First-principles data

At the r²SCAN+rVV10 level, Tl2InAlTe4 (space group P4/nbm) shows a volume of the conventional unit cell of 512.2 Å³ and a number of formula units Z of 2.

At the SevenNet-0 (machine-learned potential) level, TiZr2C (space group P6_3/mmc, No. 194) shows a cell volume V of 139.1 Å³ and a number of atoms in the cell of 8.

At the r²SCAN+rVV10 level, cesium calcium chloride (space group R-3m, No. 166) shows a unit cell volume (hexagonal axes) of 1425 Å³ and a number of formula units Z of 9.

At the DFT-r2SCAN level, Ti4Sr3BaO12 (space group P4/mmm, No. 123) shows a unit cell volume (20 atoms) of 242.6 Å³.